DFT results

| crystal | symmetry | method | formation enthalpy [eV/atom] |
|---|---|---|---|
| Sc3Ir2Sn3 | P-62m | r²SCAN | -0.80 |